Simulation summary

Crystal & Symmetry & Case & Method & Remark & Result \\
\hline
Cu5Ir & P4/mmm, no. 123 & - & DFT-r2SCAN & - & volume per atom 12.0 Å3/atom \\
MoNbCN & R3m, no. 160 & P = 10 GPa & PET-OMAD-S (machine-learned potential) & - & lowest optical phonon frequency at Γ (imaginary shown as negative) 185.9 cm^-1 \\
TiCaSb & P4/nmm, no. 129 & - & DFT-r2SCAN & - & mean Bader effective charge QB of Ca 1.34 e; mean Bader effective charge QB of Ti 0.69 e; mean Bader effective charge QB of Sb -2.04 e \\
MoCr2Ba3O9 & P6_3/mmc, no. 194 & at 300 kelvin & r2SCAN+U & - & percentage ratio of third-order to harmonic forces under classical thermal sampling 15; four-phonon percentage of the total scattering rate of heat-carrying phonons 4; Wigner coherence term as a percentage of total κL 6 \\
Hf3Sc2MgN6 & C2/m, no. 12 & - & DFT-r2SCAN & - & elastic modulus c44 174 GPa; elastic modulus c55 177 GPa; elastic modulus c66 178 GPa; elastic modulus c15 3.1 GPa; elastic modulus c25 1.9 GPa; elastic modulus c35 10.9 GPa \\
V3Hg2Cl8 & C2/m, no. 12 & - & r2SCAN+U+rVV10 & - & total spin magnetization with SOC 7.27 μB per formula unit \\
Ti3SiC2 MAX phase(10-12) surface & - & terminated by a half layer of Si2C2 over Ti & DFT-r2SCAN & - & surface energy 2.59 J/m2 \\
smithsonite (ZnCO3) & - & sulfur at the oxygen position (SO), in the growth regime where the defect forms most readily & r2SCAN with HSE06 band edges & further charges may be stable & E_f(q = +1, EF = E_VBM) 0.91 eV; E_f(q = 0, EF = E_VBM) 2.16 eV \\
GaInS3 & Cmc2_1, no. 36 & gallium-on-indium antisite defect (GaIn) & DFT-HSE06 & - & (+2/0) defect level above the top of the valence band 0.28 eV; (+2/0) defect level below the bottom of the conduction band 2.49 eV \\
Ta2Se(001)/LaOBr(001) stack & - & - & r2SCAN+rVV10 & - & shortest distance across the interface 3.42 Å; interfacial dipole energy -0.0627 eV \\
CuCrCaAs2 & I-4m2, no. 119 & - & DFT-r2SCAN & - & electric field gradient Vzz at Ca 0.14 ×10²¹ V/m²; ηQ(Ca) 0.00; abs(CQ) for Ca 0.136 MHz; highest NQR transition frequency for Ca 0.029 MHz; electric field gradient Vzz at Cr 2.17 ×10²¹ V/m²; ηQ(Cr) 0.00 \\
PdNi2Mg2Sc5 & P4/mbm, no. 127 & - & DFT-r2SCAN & - & small-sphere absorption in water over the 400–700 nm range 22 μm²/μm³; small-sphere absorption in water over the 700–1350 nm range 5.8 μm²/μm³ \\